{"compound": "Ga2Te3", "space_group": "#14", "method": "r²SCAN+rVV10", "K0 [GPa]": 19}
{"compound": "Pd2Pt3Cu", "space_group": "#164", "method": "r²SCAN", "computed Eg (with SOC) [eV]": 0.00}
{"compound": "RuCoCu2Al5", "space_group": "Imm2", "system": "(010) surface, 12.3 Å film", "method": "PET-OMat-S (machine-learned potential)", "surface energy σ [J/m2]": 1.0}
{"compound": "CaTiF6", "space_group": "#225", "system": "(111) slab, half a layer of Ca termination above 3 F, from the bulk band edges", "method": "HSE06", "surface ionization potential [eV]": 11.8}